Simulation summary

| Compound | Symmetry | Method | Magnetic moment per atom [μB per atom] |
|---|---|---|---|
| intermetallic GdNiAl2 | Cmcm | r²SCAN | 1.84 |
| intermetallic Sc3InGa2 | P4/mmm | r²SCAN | 0.00 |
| Mn2PtPdNi2 | P4/mmm | vdW-DF-cx | 1.50 |
| UAgP2 | I4/mmm | LDA | 0.27 |